Simulation summary

| crystal | space group | functional | remark | result |
|---|---|---|---|---|
| intermetallic PdFe | #187 | EAM (force field) | - | unit cell volume 26.62 Å³; number of formula units Z 1; volume per atom 13.31 Å³ |
| C12H20Cl2N2OPt | #2 | r2SCAN+rVV10 | - | conventional cell volume (Z = 2) 700.0 Å³; volume per atom 9.210 Å³ |
| Hf3In2N2 | R-3m | r²SCAN | - | volume of the unit cell (hexagonal axes) 344.0 Å³; number of formula units Z 3; volume per atom 16.38 Å³ |
| intermetallic La4CoBi2 | #139 | BEEF-vdW | - | volume of the conventional unit cell (Z = 2) 462.1 Å³; volume per atom 33.01 Å³ |
| AgHg2InSe3S | #8 | PBEsol | - | volume of the unit cell 433.9 Å³; number of formula units Z 2 |
| LiEuPSe4 | #40 | HSEsol | - | unit cell volume 705.6 Å³; number of atoms in the cell 28 |
| TaCo2In | Fm-3m | PBEsol | - | unit-cell volume 224.7 Å³; number of atoms in the cell 16 |
| gold tin antimonide AuSnSb | #156 | SevenNet-l3i5 (machine-learned potential) | - | cell volume (3 atoms) 77.75 Å³; volume per atom 25.92 Å³ |
| Cu2ZnSiTe2Se2 | #5 | HSE06 | - | volume of the unit cell 387.7 Å³; number of formula units Z 2; volume per atom 24.23 Å³ |
| iron tantalum oxide FeTaO4 | #13 | r2SCAN+U | - | conventional cell volume (12 atoms) 131.3 Å³ |
| WC-type ZrS | - | PBE | - | unit cell volume 35.77 Å³; number of atoms in the cell 2 |
| Sr2IrGe | R3m | optB88-vdW | - | unit cell volume (hexagonal axes, 12 atoms) 393.7 Å³ |
| Cu7Mo3O15(ClO4)(OH) | #1 | HSE06 | - | conventional cell volume (Z = 1) 433.0 Å³; volume per atom 13.53 Å³ |
| FrMoBr6 | C2/c | r2SCAN+U+rVV10 | - | unit-cell volume (Z = 4) 1037 Å³ |
| rutile NiF2 | P42/mnm | r²SCAN | - | unit cell volume 66.17 Å³; number of atoms in the cell 6 |
| C9H6O4Zn | #14 | r2SCAN+rVV10 | - | conventional cell volume (Z = 4) 781.6 Å³ |
| iron nickel antimonide FeNiSb4 | #10 | r²SCAN | - | unit cell volume 124.9 Å³; number of atoms in the cell 6; volume per atom 20.81 Å³ |
| Hf4C3N | #221 | PBEsol | - | unit cell volume (Z = 1) 96.28 Å³ |
| SbGaS2Se | #36 | PBEsol+D3(BJ) | - | unit cell volume 468.9 Å³; number of formula units Z 4 |
| ZnNSe3 | #12 | PBE+D3(BJ) | - | volume of the unit cell 389.6 Å³; number of atoms in the cell 20 |
| GdVO2(SeO3)2 | #11 | r²SCAN | - | volume of the conventional unit cell 637.9 Å³; number of atoms in the cell 48 |
| barium osmium arsenide BaOs4As12 | #204 | r²SCAN | - | cell volume 638.5 Å³; number of formula units Z 2 |
| Tl2AgSbSe3 | #198 | r2SCAN+rVV10 | - | cell volume 835.8 Å³; number of formula units Z 4 |
| lanthanum yttrium selenide LaYSe4 | #12 | PET-OMAD-S+D3(BJ) (machine-learned potential) | - | unit cell volume 631.6 Å³; number of atoms in the cell 24; volume per atom 26.32 Å³ |
| delafossite AgInO2 | R-3m | PET-MAD-S 1.6 (machine-learned potential) | - | volume of the unit cell (hexagonal axes) 176.8 Å³; number of atoms in the cell 12 |
| vanadium tin selenide VSn2Se6 | #12 | rev-vdW-DF2 | - | unit-cell volume 433.1 Å³; number of atoms in the cell 18; volume per atom 24.06 Å³ |
| zinc-blende MgSe | F-43m | PBEsol | - | conventional cell volume 209.3 Å³; number of formula units Z 4 |
| YCrO3 | Pnma | PET-OMat-S (machine-learned potential) | not the ground state | cell volume (20 atoms) 227.6 Å³; volume per atom 11.38 Å³ |
| Y3P2Se | P-3m1 | r²SCAN | - | unit cell volume (Z = 1) 139.7 Å³ |
| AuIF6 | #71 | PBEsol | - | conventional cell volume 337.3 Å³; number of atoms in the cell 16; volume per atom 21.08 Å³ |
| WSiO4 | #109 | PBEsol | - | volume of the unit cell 225.4 Å³; number of formula units Z 4; volume per atom 9.392 Å³ |
| lithium yttrium oxide LiYO2 | #62 | r²SCAN | - | unit cell volume 197.9 Å³; number of formula units Z 4 |